First-principles data

## Mg₂ZrHfO₆ (P4/mmm, no. 123)
SevenNet-l3i5 (machine-learned potential) results
conventional cell volume: 138.1 Å³
number of formula units Z: 1

## Rh₇Co₂ (P3̄1m, no. 162)
r2SCAN+rVV10 results
remark: not the ground state
conventional cell volume (Z = 1): 118.6 Å³
volume per atom: 13.18 Å³

## NaCaYS₃ (Imm2, no. 44)
r2SCAN results
conventional cell volume (12 atoms): 270.4 Å³
volume per atom: 22.53 Å³

## MgMoN2 (P63/mmc)
r2SCAN results
conventional cell volume (8 atoms): 77.16 Å³

## Cs₃TlCe₂S₆ (C2/m, no. 12)
r2SCAN+rVV10 results
conventional cell volume: 751.7 Å³
number of atoms in the cell: 24

## CrPb2 (P6222)
PBEsol results
conventional cell volume: 219.1 Å³
number of atoms in the cell: 9

## CrWB₂ (I4₁md, no. 109)
BEEF-vdW results
conventional cell volume: 151.8 Å³
number of formula units Z: 4

## cubic perovskite SrTaO3 (Pm-3m)
PBE results
conventional cell volume: 67.20 Å³
number of formula units Z: 1
volume per atom: 13.44 Å³